Computed values

HISS gives Mo3WO12 in Pm (remark: doubtful: the cell and its end members may not have kept one structure) a formation energy referenced to the Pbcm phases of WO₃ and MoO₃ of 2.911 meV atom⁻¹.